Calculated properties

crystal	symmetry	method	result
Ag2Ge2RuS5	P21/c	r2SCAN+rVV10	unit cell volume (Z = 4) 790.8 Å³; volume per atom 19.77 Å³
tetragonal Ir2 Nb1 Ti5	No. 115	r2SCAN	unit-cell volume (8 atoms) 126.9 Å³